Simulation summary

[r2SCAN] Ti4CrMn5 (P4/mmm): plasma frequency = 4.30 eV, rms Fermi velocity = 3.46 ×10⁵ m/s, resistivity times mean free path = 9.82 ×10⁻¹⁶ Ω m², lowest plasma frequency = 3.84 eV, highest plasma frequency = 4.51 eV, resistivity times mean free path along best axis = 8.53 ×10⁻¹⁶ Ω m²
[r2SCAN] BaAu2Sn (R-3m): plasma frequency = 5.15 eV, rms Fermi velocity = 9.05 ×10⁵ m/s, resistivity times mean free path = 17.6 ×10⁻¹⁶ Ω m², lowest plasma frequency = 1.68 eV, highest plasma frequency = 6.19 eV, resistivity times mean free path along best axis = 12.3 ×10⁻¹⁶ Ω m²
[r2SCAN] orthorhombic intermetallic MgTiZn4 (Pmmm, orthorhombic): plasma frequency = 3.71 eV, rms Fermi velocity = 5.29 ×10⁵ m/s, resistivity times mean free path = 20.0 ×10⁻¹⁶ Ω m², lowest plasma frequency = 2.96 eV, highest plasma frequency = 4.40 eV, resistivity times mean free path along best axis = 15.1 ×10⁻¹⁶ Ω m²
[r2SCAN] cubic tantalum oxide (TaO) (Pm-3m, cubic): plasma frequency = 5.32 eV, rms Fermi velocity = 7.12 ×10⁵ m/s, resistivity times mean free path = 12.8 ×10⁻¹⁶ Ω m²
[r2SCAN] tetragonal intermetallic La2CoInSn (P4/mmm, tetragonal): plasma frequency = 3.39 eV, rms Fermi velocity = 4.37 ×10⁵ m/s, resistivity times mean free path = 20.2 ×10⁻¹⁶ Ω m², lowest plasma frequency = 2.53 eV, highest plasma frequency = 3.75 eV, resistivity times mean free path along best axis = 17.2 ×10⁻¹⁶ Ω m²
[r2SCAN] tetragonal intermetallic Sc3PtAg2 (P4/mmm, tetragonal): plasma frequency = 5.20 eV, rms Fermi velocity = 5.49 ×10⁵ m/s, resistivity times mean free path = 10.5 ×10⁻¹⁶ Ω m², lowest plasma frequency = 4.46 eV, highest plasma frequency = 5.53 eV, resistivity times mean free path along best axis = 9.49 ×10⁻¹⁶ Ω m²
[r2SCAN+U] Cu2CoO4 (Fd-3m): plasma frequency = 0.29 eV, rms Fermi velocity = 1.35 ×10⁵ m/s, resistivity times mean free path = 898 ×10⁻¹⁶ Ω m², spin polarisation of current = -51 %
[r2SCAN] tetragonal intermetallic Pd2Pt6Al (P42/mnm, tetragonal): plasma frequency = 4.85 eV, rms Fermi velocity = 3.67 ×10⁵ m/s, resistivity times mean free path = 9.08 ×10⁻¹⁶ Ω m², lowest plasma frequency = 4.81 eV, highest plasma frequency = 4.93 eV, resistivity times mean free path along best axis = 8.93 ×10⁻¹⁶ Ω m²
[r2SCAN] orthorhombic intermetallic Mn2Pt3Cu (Pmmm, orthorhombic): plasma frequency = 4.11 eV, rms Fermi velocity = 5.23 ×10⁵ m/s, resistivity times mean free path = 16.9 ×10⁻¹⁶ Ω m², lowest plasma frequency = 3.88 eV, highest plasma frequency = 4.51 eV, resistivity times mean free path along best axis = 14.6 ×10⁻¹⁶ Ω m²
[r2SCAN] MgCu5 (C2/m): plasma frequency = 7.93 eV, rms Fermi velocity = 10.2 ×10⁵ m/s, resistivity times mean free path = 8.23 ×10⁻¹⁶ Ω m², lowest plasma frequency = 7.43 eV, highest plasma frequency = 8.41 eV, resistivity times mean free path along best axis = 7.43 ×10⁻¹⁶ Ω m²
[r2SCAN] La4ScMg5 (P4/mmm): plasma frequency = 2.43 eV, rms Fermi velocity = 3.00 ×10⁵ m/s, resistivity times mean free path = 28.0 ×10⁻¹⁶ Ω m², lowest plasma frequency = 1.47 eV, highest plasma frequency = 2.79 eV, resistivity times mean free path along best axis = 20.8 ×10⁻¹⁶ Ω m²
[r2SCAN+rVV10] tetragonal intermetallic Ba2GaBi4 (I4/mmm, tetragonal): plasma frequency = 5.65 eV, rms Fermi velocity = 11.0 ×10⁵ m/s, resistivity times mean free path = 17.7 ×10⁻¹⁶ Ω m², lowest plasma frequency = 2.07 eV, highest plasma frequency = 6.76 eV, resistivity times mean free path along best axis = 12.7 ×10⁻¹⁶ Ω m²
[r2SCAN] rhombohedral silver titanium fluoride (Ag6TiF12) (R-3, rhombohedral): plasma frequency = 0.54 eV, rms Fermi velocity = 0.60 ×10⁵ m/s, resistivity times mean free path = 107 ×10⁻¹⁶ Ω m², lowest plasma frequency = 0.36 eV, highest plasma frequency = 0.62 eV, resistivity times mean free path along best axis = 85.1 ×10⁻¹⁶ Ω m²
[r2SCAN] Nb6RuPt (Pm-3): plasma frequency = 3.77 eV, rms Fermi velocity = 4.07 ×10⁵ m/s, resistivity times mean free path = 15.5 ×10⁻¹⁶ Ω m²
[r2SCAN] YSc2 (Cmcm): plasma frequency = 2.78 eV, rms Fermi velocity = 3.05 ×10⁵ m/s, resistivity times mean free path = 20.2 ×10⁻¹⁶ Ω m², lowest plasma frequency = 2.20 eV, highest plasma frequency = 3.42 eV, resistivity times mean free path along best axis = 13.5 ×10⁻¹⁶ Ω m²
[r2SCAN+rVV10] Ba5BiAt5 (C2/m): plasma frequency = 2.43 eV, rms Fermi velocity = 4.79 ×10⁵ m/s, resistivity times mean free path = 41.1 ×10⁻¹⁶ Ω m², lowest plasma frequency = 2.02 eV, highest plasma frequency = 2.93 eV, resistivity times mean free path along best axis = 29.8 ×10⁻¹⁶ Ω m²
[r2SCAN] cubic yttrium nickel boride (Y2Ni6B) (Fm-3m, cubic): plasma frequency = 1.68 eV, rms Fermi velocity = 2.46 ×10⁵ m/s, resistivity times mean free path = 64.3 ×10⁻¹⁶ Ω m², spin polarisation of current = 49 %
[r2SCAN] monoclinic intermetallic La2IrZnIn (P21/m, monoclinic): plasma frequency = 2.85 eV, rms Fermi velocity = 3.90 ×10⁵ m/s, resistivity times mean free path = 25.4 ×10⁻¹⁶ Ω m², lowest plasma frequency = 2.35 eV, highest plasma frequency = 3.27 eV, resistivity times mean free path along best axis = 20.6 ×10⁻¹⁶ Ω m²
[r2SCAN] monoclinic scandium rhodium silicide (Sc2Rh3Si5) (C2/c, monoclinic): plasma frequency = 2.11 eV, rms Fermi velocity = 2.78 ×10⁵ m/s, resistivity times mean free path = 35.5 ×10⁻¹⁶ Ω m², lowest plasma frequency = 1.90 eV, highest plasma frequency = 2.33 eV, resistivity times mean free path along best axis = 28.7 ×10⁻¹⁶ Ω m²
[r2SCAN+rVV10] tetragonal indium tin selenide (InSn3Se4) (P4/mmm, tetragonal): plasma frequency = 2.88 eV, rms Fermi velocity = 7.15 ×10⁵ m/s, resistivity times mean free path = 43.7 ×10⁻¹⁶ Ω m², lowest plasma frequency = 2.06 eV, highest plasma frequency = 3.21 eV, resistivity times mean free path along best axis = 35.1 ×10⁻¹⁶ Ω m²
[r2SCAN] rhombohedral intermetallic La4MgIn2 (R-3m, rhombohedral): plasma frequency = 1.34 eV, rms Fermi velocity = 1.98 ×10⁵ m/s, resistivity times mean free path = 58.5 ×10⁻¹⁶ Ω m², lowest plasma frequency = 0.88 eV, highest plasma frequency = 1.52 eV, resistivity times mean free path along best axis = 46.7 ×10⁻¹⁶ Ω m²
[r2SCAN] tetragonal intermetallic AuInGa (P4/nmm, tetragonal): plasma frequency = 7.23 eV, rms Fermi velocity = 12.2 ×10⁵ m/s, resistivity times mean free path = 11.8 ×10⁻¹⁶ Ω m², lowest plasma frequency = 7.10 eV, highest plasma frequency = 7.30 eV, resistivity times mean free path along best axis = 11.7 ×10⁻¹⁶ Ω m²
[r2SCAN] orthorhombic erbium nickel telluride (Er7Ni2Te2) (Imm2, orthorhombic): plasma frequency = 2.09 eV, rms Fermi velocity = 2.51 ×10⁵ m/s, resistivity times mean free path = 30.5 ×10⁻¹⁶ Ω m², lowest plasma frequency = 1.01 eV, highest plasma frequency = 3.27 eV, resistivity times mean free path along best axis = 13.5 ×10⁻¹⁶ Ω m²
[r2SCAN] hexagonal intermetallic Sr2Pt3Zn6 (P-62m, hexagonal): plasma frequency = 5.02 eV, rms Fermi velocity = 7.81 ×10⁵ m/s, resistivity times mean free path = 16.0 ×10⁻¹⁶ Ω m², lowest plasma frequency = 4.77 eV, highest plasma frequency = 5.13 eV, resistivity times mean free path along best axis = 15.8 ×10⁻¹⁶ Ω m²